Calculated properties

crystal; space group; functional; remark; ΔE_mix vs. P2/m La4AlSbSe2 and P2/m La4AlSbS2 [meV atom⁻¹]
monoclinic La8Al2Sb2Se3S; C2/m, No. 12; HSE12s; doubtful: it includes the strain energy of another functional's geometry; 1.178